formula	space group	method	remark	result
CaYCuTeSe2	Cmcm	r²SCAN+rVV10 shifted to the HSE06 gap	-	calculated onset above band gap 0.86 eV; onset of direct absorption at 10 per μm 3.04 eV; direct absorption at 589 nm 0.63 per μm; efficiency of an ideal solar cell 0.5 μm thick by direct absorption 14.5 %
cesium aluminum plutonium oxide (Cs2AlPu3O12)	R-3m	r²SCAN shifted to the HSE06 gap	-	calculated onset above band gap 0.02 eV; onset of direct absorption at 10 per μm 2.68 eV; direct absorption at 589 nm 0.00 per μm; efficiency of an ideal solar cell 0.5 μm thick by direct absorption 10.3 %
zinc beryllium telluride (ZnBeTe2)	P-4m2	r²SCAN shifted to the HSE06 gap + spin-orbit coupling	-	calculated onset above band gap 0.63 eV; onset of direct absorption at 10 per μm 3.60 eV; direct absorption at 589 nm 0.00 per μm; efficiency of an ideal solar cell 0.5 μm thick by direct absorption 5.8 %
ZrTiIr2As2	Pm	r²SCAN shifted to the HSE06 gap	-	calculated onset above band gap 0.05 eV; onset of direct absorption at 10 per μm 2.33 eV; direct absorption at 589 nm 7.2 per μm; efficiency of an ideal solar cell 0.5 μm thick by direct absorption 31.0 %
potassium niobium sulfide (K4Nb2S11)	Pca21	r²SCAN+rVV10 shifted to the HSE06 gap	-	calculated onset above band gap 0.11 eV; onset of direct absorption at 10 per μm 2.84 eV; direct absorption at 589 nm 0.00 per μm; efficiency of an ideal solar cell 0.5 μm thick by direct absorption 14.3 %
silver scandium sulfide (AgScS2)	R-3m	r²SCAN shifted to the HSE06 gap	-	calculated onset above band gap 0.83 eV; onset of direct absorption at 10 per μm 3.44 eV; direct absorption at 589 nm 0.00 per μm; efficiency of an ideal solar cell 0.5 μm thick by direct absorption 1.8 %
rubidium strontium osmium oxide (RbSr2OsO5)	Immm	r²SCAN shifted to the HSE06 gap	-	calculated onset above band gap 0.08 eV; onset of direct absorption at 10 per μm 2.79 eV; direct absorption at 589 nm 0.00 per μm; efficiency of an ideal solar cell 0.5 μm thick by direct absorption 8.0 %
barium beryllium uranium nitride (BaBeUN3)	P21/m	r²SCAN shifted to the HSE06 gap	-	calculated onset above band gap 0.11 eV; onset of direct absorption at 10 per μm 4.05 eV; direct absorption at 589 nm 0.00 per μm; efficiency of an ideal solar cell 0.5 μm thick by direct absorption 12.8 %
manganese thorium oxide (Mn2ThO6)	C2/m	r²SCAN+U shifted to the HSE06 gap	-	calculated onset above band gap 0.02 eV; onset of direct absorption at 10 per μm 2.40 eV; direct absorption at 589 nm 0.00 per μm; efficiency of an ideal solar cell 0.5 μm thick by direct absorption 18.0 %
Zr3Br2Cl4	P3m1	r²SCAN+rVV10 shifted to the HSE06 gap	-	calculated onset above band gap 0.89 eV; onset of direct absorption at 10 per μm 1.98 eV
Rb6US6	R-3	r²SCAN+rVV10 shifted to the HSE06 gap	-	calculated onset above band gap 0.37 eV; onset of direct absorption at 10 per μm 2.82 eV; direct absorption at 589 nm 0.00 per μm; efficiency of an ideal solar cell 0.5 μm thick by direct absorption 6.9 %
CuS2Br	P21/c	r²SCAN+rVV10 shifted to the HSE06 gap	-	calculated onset above band gap 0.08 eV; onset of direct absorption at 10 per μm 2.04 eV; efficiency of an ideal solar cell 0.5 μm thick by direct absorption 25.8 %
Bi2MgO5	Pbca	r²SCAN shifted to the HSE06 gap	-	calculated onset above band gap 0.61 eV; onset of direct absorption at 10 per μm 2.84 eV; direct absorption at 589 nm 0.32 per μm; efficiency of an ideal solar cell 0.5 μm thick by direct absorption 13.9 %
titanium vanadium selenide (TiVSe3)	R-3	r²SCAN shifted to the HSE06 gap	-	calculated onset above band gap 0.13 eV; onset of direct absorption at 10 per μm 1.07 eV; direct absorption at 589 nm 32 per μm; efficiency of an ideal solar cell 0.5 μm thick by direct absorption 26.0 %
Rb2K3AtO6	C2/m	r²SCAN shifted to the HSE06 gap	-	calculated onset above band gap 0.50 eV; onset of direct absorption at 10 per μm 3.63 eV; direct absorption at 589 nm 0.00 per μm; efficiency of an ideal solar cell 0.5 μm thick by direct absorption 3.5 %
francium silver fluoride (FrAg3F6)	P1	r²SCAN shifted to the HSE06 gap	-	calculated onset above band gap 0.01 eV; onset of direct absorption at 10 per μm 2.40 eV; direct absorption at 589 nm 0.00 per μm; efficiency of an ideal solar cell 0.5 μm thick by direct absorption 17.6 %
SrZnAsF	P4/nmm	r²SCAN shifted to the HSE06 gap	-	calculated onset above band gap 1.23 eV; onset of direct absorption at 10 per μm 3.25 eV; direct absorption at 589 nm 0.0080 per μm; efficiency of an ideal solar cell 0.5 μm thick by direct absorption 4.4 %
thallium terbium bismuth selenide (Tl3Tb2BiSe6)	C2/m	r²SCAN+rVV10 shifted to the HSE06 gap	4f levels left out	calculated onset above band gap 1.02 eV; onset of direct absorption at 10 per μm 2.56 eV; direct absorption at 589 nm 0.60 per μm; efficiency of an ideal solar cell 0.5 μm thick by direct absorption 8.9 %
silver lead neptunium bromide (Ag2PbNpBr8)	P-1	r²SCAN+rVV10 shifted to the HSE06 gap	-	calculated onset above band gap 0.24 eV; onset of direct absorption at 10 per μm 4.26 eV; direct absorption at 589 nm 1.6 per μm; efficiency of an ideal solar cell 0.5 μm thick by direct absorption 19.5 %
Y2SiCl2	P-3m1	r²SCAN+rVV10 shifted to the HSE06 gap	-	calculated onset above band gap 0.53 eV; onset of direct absorption at 10 per μm 0.87 eV; efficiency of an ideal solar cell 0.5 μm thick by direct absorption 3.1 %
silver indium tin sulfide (AgInSnS4)	Imma	r²SCAN shifted to the HSE06 gap	-	calculated onset above band gap 0.22 eV; onset of direct absorption at 10 per μm 2.75 eV; direct absorption at 589 nm 6.7 per μm; efficiency of an ideal solar cell 0.5 μm thick by direct absorption 25.1 %
potassium strontium vanadium selenide (KSrVSe4)	P21/m	r²SCAN+rVV10 shifted to the HSE06 gap	-	calculated onset above band gap 0.32 eV; onset of direct absorption at 10 per μm 2.24 eV; direct absorption at 589 nm 0.41 per μm; efficiency of an ideal solar cell 0.5 μm thick by direct absorption 17.1 %
Rb2K2OCl2	I4/mmm	r²SCAN+rVV10 shifted to the HSE06 gap	-	calculated onset above band gap 0.46 eV; onset of direct absorption at 10 per μm 5.94 eV; direct absorption at 589 nm 0.00 per μm; efficiency of an ideal solar cell 0.5 μm thick by direct absorption 11.7 %
rubidium gold selenide (RbAu3Se2)	P-3m1	r²SCAN+rVV10 shifted to the HSE06 gap	-	calculated onset above band gap 0.60 eV; onset of direct absorption at 10 per μm 2.72 eV; direct absorption at 589 nm 0.00 per μm; efficiency of an ideal solar cell 0.5 μm thick by direct absorption 8.3 %
lithium mercury tin selenide (Li2HgSnSe4)	I-42m	r²SCAN+rVV10 shifted to the HSE06 gap	-	calculated onset above band gap 0.04 eV; onset of direct absorption at 10 per μm 2.77 eV; direct absorption at 589 nm 3.9 per μm; efficiency of an ideal solar cell 0.5 μm thick by direct absorption 25.5 %
CaPbHgO4	P2/m	r²SCAN shifted to the HSE06 gap	-	calculated onset above band gap 0.72 eV; onset of direct absorption at 10 per μm 2.68 eV; direct absorption at 589 nm 0.65 per μm; efficiency of an ideal solar cell 0.5 μm thick by direct absorption 13.3 %
thallium silver neptunium sulfide (Tl3AgNp2S6)	C2/m	r²SCAN+rVV10 shifted to the HSE06 gap	-	calculated onset above band gap 0.19 eV; onset of direct absorption at 10 per μm 2.42 eV; direct absorption at 589 nm 4.0 per μm; efficiency of an ideal solar cell 0.5 μm thick by direct absorption 21.8 %
BaAgCmTe3	Cmcm	r²SCAN+rVV10 shifted to the HSE06 gap	-	calculated onset above band gap 0.62 eV; onset of direct absorption at 10 per μm 2.57 eV; direct absorption at 589 nm 1.3 per μm; efficiency of an ideal solar cell 0.5 μm thick by direct absorption 16.1 %
ZnSiAsP	I212121	r²SCAN shifted to the HSE06 gap	-	calculated onset above band gap 0.92 eV; onset of direct absorption at 10 per μm 3.09 eV; direct absorption at 589 nm 0.025 per μm; efficiency of an ideal solar cell 0.5 μm thick by direct absorption 5.9 %
Yb2Ti(BO3)2	C2/m	r²SCAN+U shifted to the HSE06 gap	-	calculated onset above band gap 0.16 eV; onset of direct absorption at 10 per μm 2.25 eV; direct absorption at 589 nm 4.1 per μm; efficiency of an ideal solar cell 0.5 μm thick by direct absorption 21.0 %
sodium ruthenium chloride (NaRuCl6)	R-3m	r²SCAN+rVV10 shifted to the HSE06 gap	-	calculated onset above band gap 0.33 eV; onset of direct absorption at 10 per μm 2.23 eV; direct absorption at 589 nm 5.4 per μm; efficiency of an ideal solar cell 0.5 μm thick by direct absorption 18.3 %
rubidium yttrium scandium selenide (Rb3YSc2Se6)	C2/m	r²SCAN+rVV10 shifted to the HSE06 gap	-	calculated onset above band gap 0.75 eV; onset of direct absorption at 10 per μm 3.30 eV; direct absorption at 589 nm 0.00 per μm; efficiency of an ideal solar cell 0.5 μm thick by direct absorption 2.1 %